First-principles data

Crystal  Space group  Case  Method  Result
monoclinic CaGaH5  P2_1  (1 0 -1) slab  DFT (r2SCAN)  surface semilocal electron affinity 2.48 eV; surface semilocal ionisation energy 6.99 eV
rhombohedral Na4Sc3PaTe8  R-3m  -  r²SCAN+rVV10  volume 29.4 Å³/atom
monoclinic CuCoF5  C2/c  -  r²SCAN+U  energy above hull 22 meV/atom; density 4.15 g/cm³
triclinic Ca8Ni2Ag  P-1  -  DFT (r2SCAN)  states at the Fermi level per eV per atom of its element (Ca 3d) 0.57; states at the Fermi level per eV per atom of its element (Ni 3d) 0.37; states at the Fermi level per eV per atom of its element (Ag 4d) 0.030